r²SCAN gives HgCu2SiSeS3 (Cm) a slope of Eg versus pressure of 42.1 meV/GPa, a calculated dE_g/d ln V of -3.21 eV, a calculated dE_g^dir/d ln V of -3.21 eV and a modulus of hydrostatic compression of 76.1 GPa. r²SCAN predicts that potassium neodymium tetraphosphate (KNdP4O12) (C2/c) (remark: 4f levels left out) has a slope of Eg versus pressure of 132 meV/GPa, a calculated dE_g/d ln V of -4.01 eV, a calculated dE_g^dir/d ln V of -4.01 eV and a modulus of hydrostatic compression of 30.3 GPa. r²SCAN predicts that GeSi (P21) has a slope of Eg versus pressure of -16.6 meV/GPa, a calculated dE_g/d ln V of 1.40 eV, a calculated dE_g^dir/d ln V of 1.41 eV and a modulus of hydrostatic compression of 84.4 GPa. r²SCAN+rVV10 predicts that Ba2SeS (I41/amd) has a slope of Eg versus pressure of -37.9 meV/GPa, a calculated dE_g/d ln V of 1.64 eV, a calculated dE_g^dir/d ln V of 1.64 eV and a modulus of hydrostatic compression of 43.4 GPa. r²SCAN predicts that BiSrF7 (P21/m) has a slope of Eg versus pressure of 19.4 meV/GPa, a calculated dE_g/d ln V of -1.01 eV, a calculated dE_g^dir/d ln V of -1.01 eV and a modulus of hydrostatic compression of 51.7 GPa. r²SCAN+rVV10 predicts that C28H32O4S2 (P-1) has a slope of Eg versus pressure of -73.9 meV/GPa, a calculated dE_g/d ln V of 0.77 eV, a calculated dE_g^dir/d ln V of 0.57 eV and a modulus of hydrostatic compression of 10.5 GPa. r²SCAN gives BiRh2Ti2Sb (Pm) a slope of Eg versus pressure of 5.0 meV/GPa, a calculated dE_g/d ln V of -0.73 eV, a calculated dE_g^dir/d ln V of -0.77 eV and a modulus of hydrostatic compression of 145 GPa. r²SCAN+rVV10 gives C2H3CuN4 (P21/c) a slope of Eg versus pressure of -86.4 meV/GPa, a calculated dE_g/d ln V of 2.26 eV, a calculated dE_g^dir/d ln V of 1.64 eV and a modulus of hydrostatic compression of 26.1 GPa.